formula  symmetry  method  result
Mg5Rh6Bi  No. 65  r2SCAN  n(Rh 4d) per atom summed over filled states 8.8; normalized first moment of the occupied Rh 4d projected density of states about EF -2.00 eV; n(Bi 6s) per atom summed over filled states 1.6; normalized first moment of the occupied Bi 6s projected density of states about EF -12.10 eV; n(Bi 6p) per atom summed over filled states 3.4; normalized first moment of the occupied Bi 6p projected density of states about EF -4.51 eV
Au2InSnBi  No. 12  r2SCAN+rVV10  n(Sn 5s) per atom summed over filled states 1.7; normalized first moment of the occupied Sn 5s projected density of states about EF -7.00 eV; n(Sn 5p) per atom summed over filled states 2.5; normalized first moment of the occupied Sn 5p projected density of states about EF -3.53 eV; n(Bi 6s) per atom summed over filled states 1.9; normalized first moment of the occupied Bi 6s projected density of states about EF -10.97 eV
Fe2SnI8  No. 12  r2SCAN+U+rVV10  n(Fe 3d) per atom summed over filled states 6.1; occupied Fe 3d band center relative to the valence band maximum -5.74 eV; n(Sn 5s) per atom summed over filled states 1.9; occupied Sn 5s band center relative to the valence band maximum -5.39 eV; n(Sn 5p) per atom summed over filled states 1.7; n(I 5p) per atom summed over filled states 5.3
CaCrFeC2  I-4m2  r2SCAN  n(Cr 3d) per atom summed over filled states 5.2; normalized first moment of the occupied Cr 3d projected density of states about EF -2.93 eV; n(Fe 3d) per atom summed over filled states 6.8; normalized first moment of the occupied Fe 3d projected density of states about EF -2.83 eV; n(C 2p) per atom summed over filled states 3.5; normalized first moment of the occupied C 2p projected density of states about EF -4.25 eV
LaAcTh2Sb4  No. 10  r2SCAN+rVV10  n(La 5d) per atom summed over filled states 2.0; n(La 4f) per atom summed over filled states 0.2; normalized first moment of the occupied La 4f projected density of states about EF -1.77 eV; n(Ac 6d) per atom summed over filled states 2.2; n(Ac 5f) per atom summed over filled states 0.4; normalized first moment of the occupied Ac 5f projected density of states about EF -3.30 eV
C13H12Cl2N4OS  No. 2  r2SCAN+rVV10  n(C 2p) per atom summed over filled states 2.7; occupied C 2p band center relative to the valence band maximum -5.09 eV; n(H 1s) per atom summed over filled states 0.7; occupied H 1s band center relative to the valence band maximum -5.29 eV; n(O 2p) per atom summed over filled states 4.7; occupied O 2p band center relative to the valence band maximum -3.14 eV
Ti5CrSb2  No. 140  r2SCAN  n(Ti 3d) per atom summed over filled states 3.0; normalized first moment of the occupied Ti 3d projected density of states about EF -1.46 eV; n(Cr 3d) per atom summed over filled states 5.1; normalized first moment of the occupied Cr 3d projected density of states about EF -1.98 eV; n(Sb 5s) per atom summed over filled states 1.5; normalized first moment of the occupied Sb 5s projected density of states about EF -10.43 eV
TiPt2Zn3  No. 12  r2SCAN  n(Ti 3d) per atom summed over filled states 3.0; normalized first moment of the occupied Ti 3d projected density of states about EF -2.67 eV; n(Pt 5d) per atom summed over filled states 9.1; normalized first moment of the occupied Pt 5d projected density of states about EF -4.07 eV; n(Zn 3d) per atom summed over filled states 10; normalized first moment of the occupied Zn 3d projected density of states about EF -7.88 eV
LiLaEuS3  No. 12  r2SCAN  n(La 5d) per atom summed over filled states 1.8; n(La 4f) per atom summed over filled states 0.2; normalized first moment of the occupied La 4f projected density of states about EF -3.15 eV; n(Eu 5d) per atom summed over filled states 1.3; n(Eu 4f) per atom summed over filled states 6.8; normalized first moment of the occupied Eu 4f projected density of states about EF -0.13 eV
IrAsSe  No. 29  r2SCAN  n(Se 4p) per atom summed over filled states 4.3; occupied Se 4p band center relative to the valence band maximum -3.82 eV
Sr2Rh3  No. 64  r2SCAN  n(Rh 4d) per atom summed over filled states 8.6; normalized first moment of the occupied Rh 4d projected density of states about EF -2.01 eV
Sr3SnN  No. 12  r2SCAN+rVV10  n(Sn 5s) per atom summed over filled states 1.7; occupied Sn 5s band center relative to the valence band maximum -6.50 eV; n(Sn 5p) per atom summed over filled states 3.9; occupied Sn 5p band center relative to the valence band maximum -0.99 eV; n(N 2p) per atom summed over filled states 4.8; occupied N 2p band center relative to the valence band maximum -1.41 eV
Ta3SBr4Cl3  No. 156  r2SCAN+rVV10  n(Cl 3p) per atom summed over filled states 5.2; occupied Cl 3p band center relative to the valence band maximum -5.06 eV
Sc5Pd2Pt5  No. 12  r2SCAN  n(Sc 3d) per atom summed over filled states 1.8; normalized first moment of the occupied Sc 3d projected density of states about EF -2.95 eV; n(Pd 4d) per atom summed over filled states 9.3; normalized first moment of the occupied Pd 4d projected density of states about EF -3.27 eV; n(Pt 5d) per atom summed over filled states 9.0; normalized first moment of the occupied Pt 5d projected density of states about EF -3.59 eV
LaIrPtP2  No. 129  r2SCAN  n(La 5d) per atom summed over filled states 2.3; normalized first moment of the occupied La 5d projected density of states about EF -3.28 eV; n(La 4f) per atom summed over filled states 0.2; normalized first moment of the occupied La 4f projected density of states about EF -2.22 eV; n(Ir 5d) per atom summed over filled states 7.9; normalized first moment of the occupied Ir 5d projected density of states about EF -3.69 eV
Pd9AuZn2  P4/mmm  r2SCAN  n(Pd 4d) per atom summed over filled states 9.4; normalized first moment of the occupied Pd 4d projected density of states about EF -2.51 eV; n(Au 5d) per atom summed over filled states 9.7; normalized first moment of the occupied Au 5d projected density of states about EF -4.17 eV; n(Zn 3d) per atom summed over filled states 10; normalized first moment of the occupied Zn 3d projected density of states about EF -6.97 eV
Mg3RhAu2  P4/mmm  r2SCAN  n(Rh 4d) per atom summed over filled states 8.9; normalized first moment of the occupied Rh 4d projected density of states about EF -1.97 eV; n(Au 5d) per atom summed over filled states 9.8; normalized first moment of the occupied Au 5d projected density of states about EF -5.07 eV
C13H14N4O3S  No. 2  r2SCAN+rVV10  n(C 2p) per atom summed over filled states 2.7; occupied C 2p band center relative to the valence band maximum -4.81 eV; n(H 1s) per atom summed over filled states 0.6; occupied H 1s band center relative to the valence band maximum -5.60 eV; n(O 2p) per atom summed over filled states 4.8; occupied O 2p band center relative to the valence band maximum -2.96 eV
C7H6ClN5  P21/c  r2SCAN+rVV10  n(Cl 3p) per atom summed over filled states 5.0; occupied Cl 3p band center relative to the valence band maximum -3.17 eV
Ca2Ir3CuSn4  No. 115  r2SCAN  n(Ir 5d) per atom summed over filled states 8.3; normalized first moment of the occupied Ir 5d projected density of states about EF -2.57 eV; n(Cu 3d) per atom summed over filled states 9.8; normalized first moment of the occupied Cu 3d projected density of states about EF -3.27 eV; n(Sn 5s) per atom summed over filled states 1.5; normalized first moment of the occupied Sn 5s projected density of states about EF -8.03 eV
Tl2InPaS5  No. 36  r2SCAN+rVV10  n(Tl 6s) per atom summed over filled states 1.9; occupied Tl 6s band center relative to the valence band maximum -4.08 eV; n(Tl 6p) per atom summed over filled states 0.9; n(In 5s) per atom summed over filled states 0.9; occupied In 5s band center relative to the valence band maximum -6.82 eV; n(In 5p) per atom summed over filled states 1.5
VFe2Ni  No. 123  r2SCAN  n(V 3d) per atom summed over filled states 3.9; normalized first moment of the occupied V 3d projected density of states about EF -2.44 eV; n(Fe 3d) per atom summed over filled states 6.8; normalized first moment of the occupied Fe 3d projected density of states about EF -2.74 eV; n(Ni 3d) per atom summed over filled states 8.8; normalized first moment of the occupied Ni 3d projected density of states about EF -2.27 eV
ordered La3In0.75Ga0.25  No. 123  r2SCAN  n(In 5p) per atom summed over filled states 2.1; normalized first moment of the occupied In 5p projected density of states about EF -1.20 eV; n(Ga 4s) per atom summed over filled states 1.2; normalized first moment of the occupied Ga 4s projected density of states about EF -5.63 eV; n(Ga 4p) per atom summed over filled states 2.1; normalized first moment of the occupied Ga 4p projected density of states about EF -1.18 eV
Ba2YbInSe5  No. 36  r2SCAN+rVV10  n(Ba 5p) per atom summed over filled states 6.0; normalized first moment of the occupied Ba 5p projected density of states about EF -12.12 eV; n(Yb 5d) per atom summed over filled states 2.0; n(Yb 4f) per atom summed over filled states 13.3; normalized first moment of the occupied Yb 4f projected density of states about EF -1.50 eV; n(In 5s) per atom summed over filled states 1.0